Simulation summary

Within DFT-r2SCAN, InPt<sub>2</sub>Y (#38) is found to have an ε′(633 nm) of -6.0 and an Im(ε) at 633 nm of 19.

A Sb self-interstitial in AuNa<sub>2</sub>Sb (#63) (at the allowed chemical potentials that minimize its formation energy) was studied in r²SCAN+rVV10 with HSE06 band edges, where its formation energy (E<sub>F</sub> = E<sub>g</sub>/2) equals 2.00 eV.

Within PET-OMAD-S (machine-learned potential), PtV (#129) is found to have a frequency of the highest optical mode at Γ in the computed cell of 285.7 cm-1.

Within AMSET without the carriers' screening of phonons (r²SCAN's bands fitted to HSE06's, with spin-orbit coupling), SnSi (F-43m) (temperature: 600, bands: hse06, carriers: electrons, doping: 19) is found to have a relative contribution of polar optical phonons to electron scattering in the pure crystal at 600 K of 16 %, an electron POP scattering rate at 600 K (undoped crystal) of 2.1 per ps, an electrical conductivity at an electron concentration of 10¹⁹ cm⁻³ and 600 K (AMSET) of 438 S/cm and an n-type Seebeck coefficient S (10¹⁹ cm⁻³, 600 K, AMSET) of -412 uV/K.

InAs/Al0.5625Ga0.4375As0.4375Sb0.5625 on GaSb(001) was studied in HSE06 + SOC, where its CBM of the second layer relative to the first layer equals 1.03 eV, its VBM of the first layer relative to the second layer equals -0.240 eV, its theoretical bandgap of the first layer equals 0.263 eV and its theoretical bandgap of the second layer equals 1.06 eV.

the Co(0001)/NaF(001) interface was studied in r²SCAN+rVV10 with HSE06 band edges, where its electron Schottky barrier equals 4.05 eV.

Within DFT-r2SCAN, CrMnAs (P4/nmm) is found to have a square root of the per-axis mean-square displacement (MSD) of Cr at 0 K of 0.046 Å, a square root of the per-axis mean-square displacement (MSD) of Mn at 0 K of 0.050 Å and a square root of the per-axis mean-square displacement (MSD) of As at 0 K of 0.041 Å.

Sb on Na's site in NaBa4Sb3O12 (Im-3m) was studied in r²SCAN with HSE06 band edges (remark: further charges may be stable), where its ε(4+/2+) − E<sub>v</sub> equals 1.74 eV and its E<sub>c</sub> − ε(4+/2+) equals 1.85 eV.